DFT results

HSE06 predicts that monoclinic Sr2LaIrO6 (strontium lanthanum iridium oxide) (space group C2/m) has a sizes of the largest moments within atomic spheres (Ir) of 0.92 μB and a sizes of the largest moments within atomic spheres (O) of 0.17 μB.
MACE-MPA-0 (machine-learned potential) predicts that rhombohedral Ag4Pt intermetallic (space group R-3m) (remark: without LO-TO splitting) has a highest zone-center phonon of 149 cm-1.
r²SCAN+rVV10 shifted to the HSE06 gap predicts that trigonal CsHgTaCl6 (cesium mercury tantalum chloride) (space group P312) has a calculated onset above band gap of 0.04 eV, an onset of direct absorption at 10 per μm of 2.24 eV, a direct absorption at 589 nm of 0.00 per μm and an efficiency of an ideal solar cell 0.5 μm thick by direct absorption of 11.2 %.
HSE06+BSE gives Al2NbVO8 (space group F-43m) (1 + 1 superlattice) a binding energy of the lowest direct exciton of 1.605 eV, an energy of the lowest bright exciton of 3.213 eV and a refractive index at 589 nm with excitons of 2.114.